DFT results

When bilayer CoSe is calculated with r2SCAN+rVV10, the interfacial normal stiffness is 77.7 GPa/nm, the interfacial shear stiffness is 26.4 GPa/nm and the vertical separation Δz from the lower layer's top atom to the upper layer's bottom atom is 2.561 angstrom. We ran r2SCAN+rVV10 on bilayer TaRuSe4 and found that its interfacial normal stiffness is 58.5 GPa/nm, its interfacial shear stiffness is 20.6 GPa/nm and its vertical separation Δz from the lower layer's top atom to the upper layer's bottom atom is 2.65 angstrom.